Simulation summary

According to r2SCAN+rVV10, YSiTe3 in P-31m has an averaged Y self-IFC of 105 N/m, an averaged Si self-IFC of 206 N/m and an averaged Te self-IFC of 97 N/m.
According to r2SCAN, AlRuFeNb in F-43m (T = 600 K) has a median heat-carrier MFP of 36 nm, a median group velocity of heat-carrying phonons of 3.6 km s⁻¹ and a τ_median of heat-conducting phonons of 8.3 ps.
According to r2SCAN+SOC, holes in CsAgCl2 in Cmcm has a maximum power factor per unit relaxation time (PF/τ) at 300 K of 20 ×10¹⁰ W/(m K² s), a maximum power factor per unit relaxation time (PF/τ) at 600 K of 38 ×10¹⁰ W/(m K² s) and a maximum power factor per unit relaxation time (PF/τ) at 900 K of 50 ×10¹⁰ W/(m K² s).
According to MACE-MPA-0 (machine-learned potential), Ru5V in Cmmm (with the lattice vectors of VNi5) has a minimum optical phonon frequency ω_min at the Γ point (imaginary modes negative) of 195.9 cm⁻¹.
According to r2SCAN, Li2MgSiTe4 in I-42m has a computed direct band gap of 1.812 eV.
According to r2SCAN+rVV10, Na6SrCl8 in Fm-3m has an E_above_hull of 44 meV/atom, a cohesion energy of 3.54 eV/atom and a density ρ of 2.36 g/cm3.
According to r2SCAN shifted to the HSE06 gap, Nb3Sb(PO4)6 in Pc has a static refractive index n(0) of 1.88, a high-frequency dielectric constant ε_∞ of 3.52, a n(589 nm) of 1.95, a birefringence in the long-wavelength limit of 0.012, a birefringence at 589 nm of 0.015 and a ν_d of 13.
According to PBEsol, Fe5BGe2 in I4/mcm (+1% biaxial strain in the (100) plane) has a net spin moment of 1.18 μB per atom.
According to r2SCAN+rVV10, PmAgCsCl5 in C2/c has an average volume per atom of 32.4 Å3/atom.
According to r2SCAN, TiMg2 in P-3m1 (remark: metallic, and in good metals electrons carry most of the heat) has a K/μ of 1.95, a P-wave velocity V_P of 6.08 km s⁻¹, a shear-wave speed c_s of 3.35 km s⁻¹, an average acoustic velocity of 3.74 km s⁻¹, a characteristic Debye temperature Θ of 407 K and a minimum lattice contribution to the thermal conductivity of 0.95 W/m·K.
At the r2SCAN level, Nb2NaKO6 in P4mm (2/2 superlattice) shows a R(589 nm) of 16.76 %, a n(589 nm) of 2.386, an extinction coefficient k at 589 nm of 0.000, a n(193 nm) of 1.018 and an extinction coefficient k at 193 nm of 1.132. As measured, Na0.5K0.5NbO3 (alloy, Amm2) has a refractive index of 2.23 (film, at 670 nm, along c, 298 K, approximate value, waveguide refractometry).
At the r2SCAN level, Y2MgCBi in P4/mmm shows an average volume per atom of 21.9 Å3/atom.
At the r2SCAN level, the (110) surface of Fe3Si in Fm-3m shows a work function Φ of 4.73 eV.
According to HSE06, AgAu4Sb in Cmmm has a computed fundamental gap including spin–orbit effects of 0.00 eV.
According to r2SCAN+rVV10, UB4H16 in Cmcm has an electron effective mass m_e* along the b direction of 3.8 m_0, an electron mass parallel to the a-axis of 4.2 m_0 and a m_e*[001] of 20 m_0.
According to r2SCAN, AlZnIr2 in Fm-3m has a shear modulus of 124 GPa, an E of 319 GPa, a Poisson coefficient of 0.28, a density ρ of 14.7 g/cm3, a B of 245 GPa and a universal elastic anisotropy index of 0.07.
According to r2SCAN+rVV10, C24H30O18P6Tb2 in P-1 has a compression modulus of 19 GPa.
At the r2SCAN level, Zr2Te in C2/m shows a reflectance at 450 nm of 52 %, a reflectance at 550 nm of 54 %, a reflectance at 633 nm of 52 % and a reflectance at 650 nm of 52 %.
At the PBEsol+SOC level, Ti7HfN8 in Fm-3m shows a dimensionless electron–phonon coupling (EPC) strength λ of 0.71, a Σλ_ν/λ for the three lowest phonon branches (ν = 1–3) of 5 %, a superconducting transition temperature of 9.9 K, a T_c^aniso of 10 K, a superconducting transition temperature from the McMillan formula of 11 K and a Tc (Allen-Dynes) of 11 K.
According to r2SCAN, Be2Cd2STe3 in Pmm2 has a minimum optical phonon frequency ω_min at the Γ point (imaginary modes negative) of 28.32 cm⁻¹.
At the r2SCAN+rVV10 level, Bi4In15Mg in P4/mmm shows a nearest-neighbour In–In distance of 3.13 angstrom, a nearest-neighbour Mg–In distance of 3.13 angstrom and a nearest-neighbour In–Bi distance of 3.22 angstrom.
According to r2SCAN+rVV10, SnAl2ZnO5 in P21 has a net spin moment of 0.00 μB per atom.
At the r2SCAN level, Be on Al's site next to Zr on Al's site in wurtzite AlN in P63mc shows a binding energy of the complex for (Be_Al–Zr_Al)^+1 formed from Be_Al^0 + Zr_Al^+1 (energy cost of separating the pair) of 0.20 eV, a binding energy of the complex for (Be_Al–Zr_Al)^0 formed from Be_Al^-1 + Zr_Al^+1 (energy cost of separating the pair) of 0.76 eV and a binding energy of the complex for (Be_Al–Zr_Al)^-1 formed from Be_Al^-1 + Zr_Al^0 (energy cost of separating the pair) of 0.33 eV.
According to r2SCAN+rVV10, Sr2BaAsN in P4/mmm has an absorption cross section per particle volume (C_abs/V) for a small sphere immersed in water, 400 to 700 nm of 8.5 μm²/μm³ and an absorption cross section per particle volume (C_abs/V) for a small sphere immersed in water, 700 to 1350 nm of 1.5 μm²/μm³.
According to r2SCAN, AuPd2Sb in Fm-3m has a nearest-neighbour Pd–Au distance of 2.82 angstrom and a nearest-neighbour Pd–Sb distance of 2.82 angstrom.
According to r2SCAN with HSE06 band edges, Ca vacancy in rock-salt CaO in Fm-3m has a number of unpaired electrons in the -1 charge state of 1 and a number of unpaired electrons in the -2 charge state of 0.00.
At the r2SCAN level, AlY2 in Cmcm shows an average Al Bader charge of -1.76 e.
At the r2SCAN level, LiNaSiB3 in P63mc shows a shear modulus of 29 GPa and an E of 72 GPa.
At the r2SCAN+rVV10 with HSE06 band edges level, a potassium vacancy (V_K) in KRbS in Pnma (remark: further charges may be stable) shows a number of unpaired electrons in the 0 charge state of 1 and a number of unpaired electrons in the -1 charge state of 0.00.
According to r2SCAN+U, VGa4O8 in C2/m has a K/μ of 2.16, a P-wave velocity V_P of 7.30 km s⁻¹, a shear-wave speed c_s of 3.90 km s⁻¹, an average acoustic velocity of 4.36 km s⁻¹, a characteristic Debye temperature Θ of 583 K and a minimum lattice contribution to the thermal conductivity of 1.7 W/m·K.
At the r2SCAN level, Zn3Ga3Al2 in P-1 shows an imaginary part of the interband dielectric function at 0.5 eV of 173, an imaginary part of the interband dielectric function at 0.75 eV of 101, an imaginary part of the interband dielectric function at 1 eV of 71, an imaginary part of the interband dielectric function at 1.25 eV of 53, an imaginary part of the interband dielectric function at 1.5 eV of 44 and an imaginary part of the interband dielectric function at 2 eV of 32.
According to r2SCAN, SnHf2C in R-3m has an imaginary part of the interband dielectric function at 0.5 eV of 38, an imaginary part of the interband dielectric function at 0.75 eV of 32, an imaginary part of the interband dielectric function at 1 eV of 26, an imaginary part of the interband dielectric function at 1.25 eV of 16, an imaginary part of the interband dielectric function at 1.5 eV of 15 and an imaginary part of the interband dielectric function at 2 eV of 14.